First-principles data

| Formula | Theory | Remark | Static dielectric constant ε0 |
|---|---|---|---|
| amorphous germanium-sulfur (39 at.% Ge and 61 at.% S) | r2SCAN | a learned potential made the glass | 10.164 |
| amorphous Si22.2Al12.5Zr3.6B2O32.2N27.4 | r2SCAN | a learned potential made the glass | 8.746 |